Calculated properties

Im-3m Mo(110) on Pm-3m KHgF3(110) was studied in r2SCAN+rVV10 (remark: this method failed a lab check: work of separation), where its separation work equals 2.72 J m-2. Within r2SCAN+rVV10, Sb(0001) on NiSi(011) (MnP structure) is found to have an ideal work of separation (W_sep) of 1.14 J m-2, a W_adh (upper limit 2 × metal surface energy) of 0.60 J m-2, a contact angle of 0 deg and a metal–substrate distance of 1.83 Å. Within r2SCAN+rVV10, an YCuS2(100)/InGaP2(001) [zincblende (100)] stack is found to have a separation work of 0.671 J m-2, a minimum interfacial distance of 2.47 Å and an interface dipole of -0.0446 eV. Within r2SCAN+rVV10, a Rh2P(100)/Ba3Nb2O8(01-12) stack, fit 2 (remark: this method failed a lab check: work of separation) is found to have a separation work of 1.07 J m-2. Within r2SCAN+rVV10, a SrHg(100)/cubic TaN(100) stack is found to have a separation work of 1.23 J m-2, a minimum interfacial distance of 2.49 Å and a contact potential difference of 0.789 eV. Within r2SCAN+rVV10, R-3m GeSb2Te4(0001) on R-3m Bi2Te2S(0001) is found to have a separation work of 0.318 J m-2 and a minimum interfacial distance of 3.91 Å. Within r2SCAN+rVV10, P42/mnm CrO2(110) on C2/m AlWO4(20-1) (remark: this method failed a lab check: work of separation) is found to have a separation work of 2.49 J m-2. Within r2SCAN+rVV10, a PrH2(111)/ScAlN2(010) [wurtzite (10-10)] stack (remark: this method failed a lab check: work of separation) is found to have a separation work of 1.29 J m-2.